First-principles data

hexagonal ScNiGa (P6̄2m); PBEsol+DMFT; electronic heat capacity coefficient 6.819 mJ/(mol K²)
MgNi2P (Cmcm); r²SCAN; energy above the hull (EAH) 37 meV/atom; atomization energy per atom 4.14 eV atom⁻¹; DOS(EF) 0.49 per eV per atom; bare electronic specific heat coefficient γ 4.64 mJ/(mol K²); volumetric mass density 5.60 g/cm^3
Zr5MnSb2 (I4/mcm); PBEsol+DMFT; electronic heat capacity coefficient 31.648 mJ/(mol K²)
cubic La₆Zn₂₃ (Fm3̄m); r²SCAN; energy above the hull (EAH) 56 meV/atom; atomization energy per atom 2.30 eV atom⁻¹; DOS(EF) 0.42 per eV per atom; bare electronic specific heat coefficient γ 28.7 mJ/(mol K²); volumetric mass density 7.07 g/cm^3